Computed values

We ran r2SCAN+rVV10 on CsCd₄As₃ (P4/mmm) (at 300 K) and found that its phonon frequency at 50% of cumulative κ_lat (grain size 100 nm) is 37 1/cm and its phonon frequency at 90% of cumulative κ_lat (grain size 100 nm) is 85 1/cm.

We ran HISS on MnHgSeTe (Cm) and found that its average volume per atom is 30 Å³/atom.

When Li₂Zn₃Ti₆O₁₆ (P2₁) is calculated with HSE, the net magnetic moment μ is 0.0 Bohr magnetons per atom.

We ran r2SCAN+rVV10 on Na3Tl3GeI8 (R-3m) and found that its upper limit of the phonon spectrum is 170 1/cm, its highest Γ-point LO phonon wavenumber is 170 1/cm, its centroid of the phonon DOS is 74 1/cm, its Debye temperature from the mean phonon frequency is 141 K, its width of the largest phonon bandgap is 13 1/cm and its zero-point vibrational energy (ZPVE) is 13.7 meV atom⁻¹.

When CdSbS₂Br (C2/m) is calculated with r2SCAN+rVV10, the density ρ is 5.12 g/cm³, the energy relative to the most stable decomposition products is -19 meV atom⁻¹ and the cohesive energy is 3.00 eV/atom.

We ran r2SCAN+rVV10 on P3₁21 germanium dioxide (101̄0) on top of Cm ScAl₃N₄(010) [wurtzite (11-20)] and found that its minimum distance across the interface d_min is 1.81 Å and its interface dipole Δ is 2.16 eV.

We ran r2SCAN with HSE06 band edges on O at the As position (OAs) in Be₂SnSiAs₄ (I4̄) (in the growth that favours it most) and found that its defect formation energy at the valence band maximum (q = +1) is 3.09 eV, its defect formation energy at the valence band maximum (q = 0) is 3.37 eV and its defect formation energy at the valence band maximum (q = -1) is 4.00 eV.

We ran r²SCAN on CaCoAgGe (P4/nmm) and found that its electronic density of states at the Fermi level N(E_F) is 0.49 per eV per atom.